Computed values

Tl2PuTa3O12 (space group R-3m)
functional: r2SCAN meta-GGA
magnetic moment: 0.00 μ_B/atom